DFT-HSE06 predicts that Cu2GaAlO4 (Pbcn) has a unit cell volume of 335.0 Å³, a number of formula units Z of 4 and a volume per atom of 10.47 Å³.
GFN1-xTB (tight binding) predicts that In2GaBN4 (P3m1) has a unit cell volume of 207.4 Å³ and a number of atoms in the cell of 16.
MACE-MPA-0 (machine-learned potential) predicts that In2GaAs3 (Imm2, no. 44) has a unit cell volume of 332.7 Å³ and a number of formula units Z of 2.
DFT-HSE06 predicts that SrAuSi3 (I4mm) has a unit cell volume of 193.8 Å³, a number of atoms in the cell of 10 and a volume per atom of 19.38 Å³.